{"compound": "CrRh3", "space_group": "No. 59", "method": "r²SCAN", "largest spin moment within a sphere [μB]": 2.60}
{"compound": "TaV2Al", "space_group": "No. 123", "method": "r²SCAN", "largest spin moment within a sphere [μB]": 1.93, "best other order less best altermagnet [meV per magnetic atom]": -197}